Simulation summary

[DFT (r2SCAN)] orthorhombic SrNiSn₃ [Pmn2₁]: density of states at the Fermi level = 0.35 per eV per atom